Simulation summary

Task: estimate the r2SCAN result for the Sc-Ti-Zn compound ScTiZn$_{2}$ (P4/mmm).
Answer: real part of the dielectric function at 633 nm 3.5 and optical dielectric constant (imaginary part, 633 nm) 19